Calculated properties

Calculations on tetragonal rutile stannic oxide with PBEsol+D3 yield a lowest optical phonon at the zone centre (negative if imaginary) of 39.25 cm⁻¹.
With MACE-MPA-0 (machine-learned potential), we obtain for NbTaC2 (P-3m1) a lowest optical phonon at the zone centre (negative if imaginary) of 79.70 cm⁻¹.
Calculations on NbMo2CN2 (P3m1) with PET-OMat-S (machine-learned potential) yield a lowest optical phonon at the zone centre (negative if imaginary) of 142.5 cm⁻¹.
Calculations on hexagonal tantalum diboride (-2% isotropic strain within the (11-20) plane) with r2SCAN yield a lowest optical phonon at the zone centre (negative if imaginary) of 401.0 cm⁻¹, an electron-phonon coupling constant λ of 0.987 and an electrons' mean free path at 300 K of 6.540 nm.
With PBEsol, we obtain for RuLaC (P4/nmm) a lowest optical phonon at the zone centre (negative if imaginary) of 57.26 cm⁻¹, a resistivity from phonons at 300 K (in the basal plane) of 71.57 μΩ cm, a resistivity from phonons at 300 K (along c) of 68.51 μΩ cm, an electron-phonon coupling constant λ of 0.770 and an electrons' mean free path at 300 K of 2.010 nm.
Calculations on AlCuTi2 (I4/mmm) with PET-MAD-S 1.6 (machine-learned potential) yield a lowest optical phonon at the zone centre (negative if imaginary) of 157.2 cm⁻¹.
Calculations on PtMo2Nb (P42/mmc) with PBEsol yield a lowest optical phonon at the zone centre (negative if imaginary) of 61.84 cm⁻¹.
Calculations on Al2Ni (P-3m1) with MEAM (force field) yield a lowest optical phonon at the zone centre (negative if imaginary) of 205.2 cm⁻¹.